{"compound": "tetragonal antiperovskite Li2HOCl", "system": "2D sheet, 1 layer", "method": "rVV10", "energy of cleavage [J/m2]": 0.65}
{"compound": "IrSF", "space_group": "P3m1", "system": "2D sheet, 4 layers", "method": "rVV10", "energy of cleavage [J/m2]": 0.65}
{"compound": "CoSe", "space_group": "R-3m", "system": "2D sheet, 4 layers", "method": "rVV10", "energy of cleavage [J/m2]": 0.47}
{"compound": "Y2GeCl2", "space_group": "P-3m1", "system": "2D sheet, 1 layer", "method": "r2SCAN+D3(BJ)", "energy of cleavage [J/m2]": 0.23}
{"compound": "HfSn4S9Se", "space_group": "Cm", "system": "2D sheet, 1 layer", "method": "rVV10", "energy of cleavage [J/m2]": 0.35}
{"compound": "Na2UI6", "space_group": "R-3", "system": "sheet, 1 layer", "method": "rVV10", "remark": "doubtful: the reference from which the result counts may be unsound", "energy of cleavage [J/m2]": 0.20}
{"compound": "MoSTe", "space_group": "Imm2", "system": "2D sheet, 2 layers", "method": "r2SCAN+rVV10", "energy of cleavage [J/m2]": 0.34}
{"compound": "PbAt2", "space_group": "R-3m", "system": "2D sheet, 2 layers", "method": "r2SCAN+rVV10", "energy of cleavage [J/m2]": 0.22}